First-principles data

Formula  Space group  Theory  Result
Cl6CsFe2Tl  C2/c  r2SCAN+U+rVV10  field gradient Vzz (Cs) 6.39 ×10²¹ V/m²; field gradient's asymmetry (Cs) 0.10; quadrupole coupling size (Cs) 0.530 MHz; highest NQR line (Cs) 0.113 MHz; field gradient Vzz (Tl) -7.00 ×10²¹ V/m²; field gradient's asymmetry (Tl) 0.22
LaPt2As2  P4/nmm  DFT-r2SCAN  field gradient Vzz (La) -3.02 ×10²¹ V/m²; field gradient's asymmetry (La) 0.00; quadrupole coupling size (La) 15.0 MHz; highest NQR line (La) 3.22 MHz